Simulation summary

| compound | space group | case | method | result |
|---|---|---|---|---|
| CdGeN2 | #166 | - | PBE | lowest optical phonon at the zone centre (negative if imaginary) 75.28 cm⁻¹ |
| LiFe2N2 | P-4m2 | - | r2SCAN | volume 10.0 Å³ per atom |
| ZnCN2 | #43 | - | r2SCAN | density 3.35 g/cm³; energy above competing phases 35 meV/atom; cohesive energy 4.78 eV/atom |
| Mn4F11 | P-1 | - | r²SCAN+U | largest atomic moment 3.68 μB; magnetisation 0.00 T; lead of parallel spins over the best other order -1.5 meV per magnetic atom |
| InI | #71 | - | r²SCAN+rVV10 | magnetic moment 0.00 μB per atom |
| LiOsAl2 | #225 | - | linear response in PBEsol | electron-phonon coupling λ 0.40 |
| CaLaV2O6 | #155 | double counting: following, kelvin: 600 | PBEsol+DMFT at 600 K, paramagnetic | paramagnet's gap by DMFT 0.0 eV; mass enhancement by DMFT 2.6; electronic heat capacity coefficient γ by DMFT, per formula unit 33.4 mJ/(mol K²); paramagnet's largest lasting local moment along one axis by DMFT 1.0 μB; largest instantaneous local moment along one axis by DMFT 1.77 μB |
| B2 ScRh | Pm-3m | - | r2SCAN | density 7.42 g/cm³; cohesive energy 5.81 eV/atom; states at Fermi level 0.272 per eV per atom |
| Tl2AcAuTe3 | #160 | - | r²SCAN+rVV10 | formation energy -0.83 eV per atom |
| Fe3Pt2Cu | #65 | - | r²SCAN+rVV10 | largest atomic moment 3.23 μB; magnetisation 1.49 T; size of the spin polarisation at Fermi level 55 %; lead of parallel spins over the best other order 79 meV per magnetic atom |
| MgAu2In | Fm-3m | - | r2SCAN | density 11.86 g/cm³; energy above competing phases 38 meV/atom; cohesive energy 3.15 eV/atom; states at Fermi level 0.25 per eV per atom |
| Cs2LuReH6 | Fm-3m | - | r²SCAN+rVV10 | magnetic moment 0.00 μB per atom |
| LiI3 | #132 | - | r²SCAN+D4 | magnetic moment 0.00 μB per atom |
| CdMg2N2 | #164 | - | MS2 | electron effective mass 0.10 electron masses |
| CdNiO2 | #227 | - | r²SCAN+U | formation energy -1.21 eV per atom |
| LaAu5 | #216 | - | PBEsol | phonon-limited resistivity at 300 K 46.4 μΩ cm |